## As2BaLaNi2 [#164]
r2SCAN results
E_above_hull: 44 meV atom⁻¹
cohesive energy: 4.52 eV atom⁻¹
Fermi-level density of states: 0.33 per eV per atom
band-structure Sommerfeld coefficient γ_band: 4.68 mJ/(mol K²)
ρ_calc: 6.77 g cm⁻³

## Bi4CaPd3Sr2 [#115]
r²SCAN+rVV10 results
E_above_hull: 76 meV atom⁻¹
cohesive energy: 3.66 eV atom⁻¹
Fermi-level density of states: 0.51 per eV per atom
band-structure Sommerfeld coefficient γ_band: 11.9 mJ/(mol K²)
ρ_calc: 8.39 g cm⁻³
energy of formation including the spin-orbit interaction: -0.671 eV atom⁻¹

## PdPu2N2 [I4/mmm]
r2SCAN results
E_above_hull: 0.0 meV atom⁻¹
cohesive energy: 5.30 eV atom⁻¹
Fermi-level density of states: 0.19 per eV per atom
band-structure Sommerfeld coefficient γ_band: 2.20 mJ/(mol K²)
ρ_calc: 13.03 g cm⁻³
energy of formation including the spin-orbit interaction: -1.276 eV atom⁻¹

## AlTa [#65]
r2SCAN results
E_above_hull: 51 meV atom⁻¹
cohesive energy: 6.05 eV atom⁻¹
Fermi-level density of states: 0.33 per eV per atom
band-structure Sommerfeld coefficient γ_band: 1.54 mJ/(mol K²)
ρ_calc: 10.43 g cm⁻³
energy of formation including the spin-orbit interaction: -0.280 eV atom⁻¹
observed: AlTa (phase not stated): formation enthalpy -19.2 kcal/mol (298 K)

## MgHfN2 [Pnma]
r2SCAN results
lattice vibrational entropy at 50 K: 4.0 J/(mol K)
lattice vibrational entropy at 100 K: 15.6 J/(mol K)
lattice vibrational entropy at 200 K: 43.6 J/(mol K)
lattice vibrational entropy at 298 K: 69.6 J/(mol K)
lattice vibrational entropy at 600 K: 128.8 J/(mol K)
lattice vibrational entropy at 1000 K: 177.2 J/(mol K)

## BCo6Hf2 [#225]
PBEsol+DMFT results
Sommerfeld coefficient γ: 32.535 mJ/(mol K²)

## Al2Ca4O11Si2 [#5]
r2SCAN results
lattice vibrational entropy at 50 K: 11 J/(mol K)
lattice vibrational entropy at 100 K: 63 J/(mol K)
lattice vibrational entropy at 200 K: 196 J/(mol K)
lattice vibrational entropy at 298 K: 315 J/(mol K)
lattice vibrational entropy at 600 K: 585 J/(mol K)
lattice vibrational entropy at 1000 K: 811 J/(mol K)

## Cr2Rh9Cu [P4/mmm]
r2SCAN results
E_above_hull: 19 meV atom⁻¹
cohesive energy: 5.07 eV atom⁻¹
Fermi-level density of states: 1.04 per eV per atom
band-structure Sommerfeld coefficient γ_band: 29.4 mJ/(mol K²)
ρ_calc: 11.25 g cm⁻³

## AlRh [#166]
PBEsol results
average linear thermal expansion coefficient at 300 K: 8.658 ×10⁻⁶ K⁻¹
Gruneisen gamma at 300 K: 1.960
heat capacity at constant pressure (300 K): 45.44 J/(mol K)
S(298.15 K): 50.54 J/(mol K)

## AmCeIn6 [#123]
r2SCAN results
E_above_hull: 0.0 meV atom⁻¹
cohesive energy: 3.09 eV atom⁻¹
Fermi-level density of states: 0.51 per eV per atom
band-structure Sommerfeld coefficient γ_band: 9.68 mJ/(mol K²)
ρ_calc: 8.66 g cm⁻³

## amorphous As0.45Se0.3Ge0.25
r²SCAN+rVV10 results
remark: a learned potential made the glass
S_vib at T = 300 K: 4.58 k_B per atom
E_ZPE: 28.6 meV atom⁻¹

## CoGe2RuY [#119], (100) surface plane, 4.0 Å film
PBEsol+DMFT results
Sommerfeld coefficient γ: 23.850 mJ/(mol K²)

## Pt2Rh [#164]
PET-OMAD-S (machine-learned potential) results
S(298.15 K): 110.43 J/(mol K)

## Al5Mn [#38]
PBEsol+DMFT results
Sommerfeld coefficient γ: 5.634 mJ/(mol K²)

## HfNbP2 [#160]
PBEsol+DMFT results
Sommerfeld coefficient γ: 5.944 mJ/(mol K²)

## Ni4TlYb [#216]
r2SCAN results
E_above_hull: 24 meV atom⁻¹
cohesive energy: 3.96 eV atom⁻¹
Fermi-level density of states: 0.81 per eV per atom
band-structure Sommerfeld coefficient γ_band: 11.40 mJ/(mol K²)
ρ_calc: 11.91 g cm⁻³
energy of formation including the spin-orbit interaction: -0.205 eV atom⁻¹